Calculated properties

* monoclinic C$_{6}$H$_{8}$N$_{2}$O$_{4}$ (P2$_{1}$/c, #14): hybrid DFT (HSE06) computed minimum direct band gap 4.74 eV, computed E$_{gap}$ with SO coupling 4.59 eV
* monoclinic Zn$_{3}$Sb$_{2}$ (001) surface (C2/m, #12), Zn termination above Sb: r2SCAN+rVV10 Zn surface-atom displacement along the outward normal, referenced to the slab center -1.52 Å